First-principles data

## Sb₂ThY (I4₁/amd, no. 141)
r2SCAN+rVV10 results
unit cell volume (16 atoms): 495.4 Å³

## cubic Br₆Cs₂Hf
PET-OMAD-S (machine-learned potential) results
cell volume: 1253 Å³
number of formula units Z: 4

## Ge₄Ir₂NiPt (Pm, no. 6)
PBE results
unit cell volume: 125.4 Å³
number of formula units Z: 1

## CaRu₂Si₂Y (P4mm, no. 99)
r2SCAN results
unit cell volume (Z = 1): 117.1 Å³
volume per atom: 19.52 Å³

## LuAuSe2 (Pnnm)
r2SCAN+rVV10 results
cell volume (8 atoms): 193.0 Å³

## NSbSc (C2/m, no. 12)
r2SCAN+rVV10 results
unit cell volume: 2746 Å³
number of atoms in the cell: 156
volume per atom: 17.60 Å³

## bixbyite-type O₃V₂
PBE results
cell volume V: 833.1 Å³
number of formula units Z: 16

## LiMgGaTeO6 (R3)
HSE06 results
volume of the unit cell (hexagonal axes): 299.1 Å³
number of atoms in the cell: 30

## Cu₂Ge₃O₈ (C2/m, no. 12)
r2SCAN+U+rVV10 results
unit cell volume: 264.9 Å³
number of atoms in the cell: 26

## Co₂GaIn (P4/mmm, no. 123)
r2SCAN results
conventional cell volume: 54.04 Å³
number of atoms in the cell: 4
volume per atom: 13.51 Å³

## Ti4ZnInO2 (P-6m2)
rev-vdW-DF2 results
conventional cell volume: 109.0 Å³
number of formula units Z: 1
volume per atom: 13.62 Å³

## Be₂S₃TeZn₂ (Cm, no. 8)
r2SCAN results
unit cell volume: 304.9 Å³
number of atoms in the cell: 16

## Ba₂Te₆TiZr (P-3m1, no. 164)
PBEsol results
unit-cell volume (10 atoms): 315.7 Å³
volume per atom: 31.57 Å³

## CaAu6Sn2 (P4/mmm)
r2SCAN results
cell volume V: 194.4 Å³
number of atoms in the cell: 9

## CuGaS₄Zn₂ (I-4, no. 82)
HSE06 results
unit-cell volume (16 atoms): 310.9 Å³

## AsPt₆ (P4/mmm, no. 123)
r2SCAN results
unit cell volume (Z = 1): 111.9 Å³

## Co₃S₄ (Fd-3m, no. 227)
r2SCAN0 results
conventional cell volume: 876.4 Å³
number of atoms in the cell: 56
volume per atom: 15.65 Å³

## Nb₂Te (P4/nmm, no. 129)
r2SCAN+D3(BJ) results
volume of the unit cell (Z = 2): 128.1 Å³

## BiNb₂Te₃ (P-3m1, no. 164)
SCAN+rVV10 results
cell volume: 296.5 Å³
number of formula units Z: 2
volume per atom: 24.71 Å³

## Au₄MgSn (F-43m, no. 216)
r2SCAN+rVV10 results
volume of the unit cell: 469.0 Å³
number of formula units Z: 4

## CuLiSb₂Te₄ (R3m, no. 160)
r2SCAN results
conventional cell volume (hexagonal axes): 692.2 Å³
number of atoms in the cell: 24

## CaCu₃Ge₄O₁₂ (Im-3, no. 204)
r2SCAN results
cell volume: 376.0 Å³
number of atoms in the cell: 40
volume per atom: 9.400 Å³

## inverse perovskite InNTi₃
SOGGA results
unit-cell volume: 71.08 Å³
number of atoms in the cell: 5

## RbSbZn (F-43m, no. 216)
PBEsol results
cell volume V: 354.1 Å³
number of formula units Z: 4
volume per atom: 29.50 Å³

## Ca₂LaN₂Na₅ (P-3m1, no. 164)
vdW-DF-cx results
volume of the conventional unit cell: 291.3 Å³
number of formula units Z: 1
volume per atom: 29.13 Å³

## Eu5Au2Bi (I4/mcm)
PBE+U results
cell volume V: 1076 Å³
number of formula units Z: 4

## Se₃Sn₄Te (Pmn2₁, no. 31)
r2SCAN+rVV10 results
unit cell volume: 466.6 Å³
number of atoms in the cell: 16
volume per atom: 29.16 Å³

## KAgH2O2 (Pma2)
LDA results
volume of the conventional unit cell (12 atoms): 128.9 Å³

## Pb₄SeSn₂Te₅ (P3m1, no. 156)
mBEEF results
unit-cell volume: 392.9 Å³
number of atoms in the cell: 12

## EuPdAu4 (R3m)
r2SCAN results
volume of the unit cell (hexagonal axes): 352.4 Å³
number of formula units Z: 3
volume per atom: 19.58 Å³

## Rb3LuBrCl5 (P1)
PBEsol results
unit cell volume (10 atoms): 343.5 Å³

## GeSiSn₂ (Pmm2, no. 25)
PET-OMat-S (machine-learned potential) results
unit cell volume: 115.4 Å³
number of formula units Z: 1